Simulation summary

crystal & space group & theory & mean Ca–neighbor distance (9 nearest neighbors) [Å] & mean Mg–neighbor distance (9 nearest neighbors) [Å] \\
\hline
Ba2CaMgCd2P2As2 & Cm & r2SCAN meta-GGA & 3.145 & 3.101 \\